Computed values

When Sr3Fe2O4I2 in I4/mmm is calculated with HSE06 (remark: another spin order may be lower), the magnetic moment is 7.99 μB per formula unit.
When Ba4MoO4(PO4)2 in P-3m1, #164 is calculated with r²SCAN, the magnetic moment is 0.00 μB per formula unit.
We ran r²SCAN on Li4Fe5Sb3O16 in P1 (remark: another spin order may be lower) and found that its magnetic moment is 4.93 μB per formula unit.
When L12 MnPd3 in Pm-3m is calculated with GGA-PBEsol (remark: other calculations of this phase find no net moment), the magnetic moment is 4.47 μB per formula unit.